{"compound": "Ni2PdTe6", "space_group": "P-31m", "method": "r2SCAN+rVV10", "absorption cross section per particle volume (C_abs/V) for a small sphere immersed in water, 400 to 700 nm [μm²/μm³]": 20, "absorption cross section per particle volume (C_abs/V) for a small sphere immersed in water, 700 to 1350 nm [μm²/μm³]": 3.5}
{"compound": "TiNb2Au", "space_group": "P4mm", "method": "DFT (r2SCAN)", "absorption cross section per particle volume (C_abs/V) for a small sphere immersed in water, 400 to 700 nm [μm²/μm³]": 14, "absorption cross section per particle volume (C_abs/V) for a small sphere immersed in water, 700 to 1350 nm [μm²/μm³]": 3.8}
{"compound": "tetragonal CuIr₃Ca₂Si₄", "space_group": "P4̄m2", "method": "DFT (r2SCAN)", "absorption cross section per particle volume (C_abs/V) for a small sphere immersed in water, 400 to 700 nm [μm²/μm³]": 27, "absorption cross section per particle volume (C_abs/V) for a small sphere immersed in water, 700 to 1350 nm [μm²/μm³]": 3.6}
{"compound": "orthorhombic IrRuY₂Ge₂", "space_group": "Pmc2₁", "method": "DFT (r2SCAN)", "absorption cross section per particle volume (C_abs/V) for a small sphere immersed in water, 400 to 700 nm [μm²/μm³]": 13, "absorption cross section per particle volume (C_abs/V) for a small sphere immersed in water, 700 to 1350 nm [μm²/μm³]": 5.4}
{"compound": "Cu2Zn7", "space_group": "P-31m", "method": "DFT (r2SCAN)", "absorption cross section per particle volume (C_abs/V) for a small sphere immersed in water, 400 to 700 nm [μm²/μm³]": 8.5, "absorption cross section per particle volume (C_abs/V) for a small sphere immersed in water, 700 to 1350 nm [μm²/μm³]": 2.0}
{"compound": "orthorhombic Al₄Ca₂Sr", "space_group": "Immm", "method": "DFT (r2SCAN)", "absorption cross section per particle volume (C_abs/V) for a small sphere immersed in water, 400 to 700 nm [μm²/μm³]": 26, "absorption cross section per particle volume (C_abs/V) for a small sphere immersed in water, 700 to 1350 nm [μm²/μm³]": 5.1}
{"compound": "Sr3Ge4", "space_group": "Immm", "method": "DFT (r2SCAN)", "absorption cross section per particle volume (C_abs/V) for a small sphere immersed in water, 400 to 700 nm [μm²/μm³]": 10, "absorption cross section per particle volume (C_abs/V) for a small sphere immersed in water, 700 to 1350 nm [μm²/μm³]": 12}
{"compound": "SrCa2MgAg4", "space_group": "R-3m", "method": "DFT (r2SCAN)", "absorption cross section per particle volume (C_abs/V) for a small sphere immersed in water, 400 to 700 nm [μm²/μm³]": 37, "absorption cross section per particle volume (C_abs/V) for a small sphere immersed in water, 700 to 1350 nm [μm²/μm³]": 4.2}
{"compound": "La3Cu2Zn9", "space_group": "Immm", "method": "DFT (r2SCAN)", "absorption cross section per particle volume (C_abs/V) for a small sphere immersed in water, 400 to 700 nm [μm²/μm³]": 18, "absorption cross section per particle volume (C_abs/V) for a small sphere immersed in water, 700 to 1350 nm [μm²/μm³]": 4.2}
{"compound": "Zr3CuC", "space_group": "Cmcm", "method": "DFT (r2SCAN)", "absorption cross section per particle volume (C_abs/V) for a small sphere immersed in water, 400 to 700 nm [μm²/μm³]": 19, "absorption cross section per particle volume (C_abs/V) for a small sphere immersed in water, 700 to 1350 nm [μm²/μm³]": 5.0}
{"compound": "monoclinic Al₄GaAg", "space_group": "P2/c", "method": "DFT (r2SCAN)", "absorption cross section per particle volume (C_abs/V) for a small sphere immersed in water, 400 to 700 nm [μm²/μm³]": 3.6, "absorption cross section per particle volume (C_abs/V) for a small sphere immersed in water, 700 to 1350 nm [μm²/μm³]": 1.2}
{"compound": "tetragonal InPd₂Zr₂", "space_group": "P4/mbm", "method": "DFT (r2SCAN)", "absorption cross section per particle volume (C_abs/V) for a small sphere immersed in water, 400 to 700 nm [μm²/μm³]": 14, "absorption cross section per particle volume (C_abs/V) for a small sphere immersed in water, 700 to 1350 nm [μm²/μm³]": 4.6}